| Crystal | Symmetry | Functional | Total magnetic moment [μB/formula unit] |
|---|---|---|---|
| D019 Fe3Ga | P63/mmc | MS-B86bl | 6.96 |
| FeNi | Pm-3m, cubic | LDA | 3.41 |